Compound; Symmetry; Theory; Volume [Å3/atom]
BaPtCdSn2; #44; HSE; 26.8
K2HgTiSe4; I-42m; GGA-PBEsol; 26.6
YIr4B4; #86; r²SCAN; 12.7
NaV5Te8; #8; r2SCAN+rVV10; 25.8